Computed values

Cd4S3Te (No. 6) was studied in PET-OMat-S+D3(BJ) (machine-learned potential), where its unit cell volume equals 219.0 Å³ and its number of formula units Z equals 1.
Within DFT-r2SCAN, Au2SbTe (Cm) is found to have a cell volume of 191.5 Å³ and a number of formula units Z of 2.
CsCl-type NiAl was studied in DFT-PBE, where its unit-cell volume (2 atoms) equals 24.19 Å³.
Within DFT-PBE, WC-type MoN is found to have a volume of the conventional unit cell (2 atoms) of 20.30 Å³.
Mg2HgO3 (No. 187) was studied in SCAN+rVV10, where its unit cell volume equals 160.5 Å³, its number of formula units Z equals 2 and its volume per atom equals 13.38 Å³.
Within PET-OMat-S (machine-learned potential), Eu4CdSTe4 (No. 160) is found to have a unit cell volume (hexagonal axes) of 960.2 Å³ and a number of atoms in the cell of 30.
Within DFT-PBEsol, TiSb3P (Pm) is found to have a cell volume V (5 atoms) of 116.6 Å³.
KLaO2 (No. 166) was studied in AM05, where its cell volume V (hexagonal axes, 12 atoms) equals 221.2 Å³.
RbZnBr3 (No. 194) was studied in DFT-PBEsol, where its unit cell volume equals 294.9 Å³ and its number of formula units Z equals 2.
Within DFT-PBEsol, Zn2SnAs3 (Cc) is found to have a unit cell volume of 572.4 Å³ and a number of atoms in the cell of 24.
Within DFT-PBEsol, Al3AsSb2 (Imm2) is found to have a cell volume of 323.0 Å³, a number of atoms in the cell of 12 and a volume per atom of 26.92 Å³.
Within DFT-r2SCAN, Pt6CuZn3 (No. 11) is found to have a cell volume V of 287.0 Å³ and a number of atoms in the cell of 20.
SrYAuS3 (No. 11) was studied in MACE-MPA-0+D3(BJ) (machine-learned potential), where its unit cell volume (Z = 2) equals 273.7 Å³.
MoPt4 (I4/m) was studied in vdW-DF2, where its cell volume equals 170.1 Å³, its number of atoms in the cell equals 10 and its volume per atom equals 17.01 Å³.
Mo2Ru3 (No. 164) was studied in DFT-r2SCAN, where its unit cell volume equals 145.0 Å³, its number of atoms in the cell equals 10 and its volume per atom equals 14.50 Å³.
WO3 (P4/nmm) was studied in DFT-PBEsol, where its cell volume (Z = 2) equals 111.5 Å³ and its volume per atom equals 13.94 Å³.
ordered CoNiSi0.5Ge0.5 (No. 6) was studied in DFT-PBE, where its unit cell volume equals 136.3 Å³ and its number of atoms in the cell equals 12.
Within DFT-PBEsol, Mg2LiAg (No. 225) is found to have a unit cell volume of 288.2 Å³ and a number of atoms in the cell of 16.
Within DFT-PBE, SnO2 (No. 15) is found to have a volume of the conventional unit cell of 406.2 Å³, a number of formula units Z of 8 and a volume per atom of 16.92 Å³.
Within rSCAN, RbY2InS4 (No. 187) is found to have a volume of the conventional unit cell of 210.9 Å³ and a number of formula units Z of 1.
Within DFT-r2SCAN, NbCo (No. 62) is found to have a unit cell volume of 114.7 Å³ and a number of formula units Z of 4.
In2Al4P3Sb3 (No. 156) was studied in DFT-r2SCAN, where its conventional cell volume (12 atoms) equals 318.7 Å³ and its volume per atom equals 26.56 Å³.
ZrPdHg (No. 62) was studied in DFT-r2SCAN, where its unit cell volume (12 atoms) equals 226.7 Å³.
K3Pr2YS6 (C2/m) was studied in DFT-r2SCAN, where its volume of the unit cell (Z = 2) equals 655.5 Å³ and its volume per atom equals 27.31 Å³.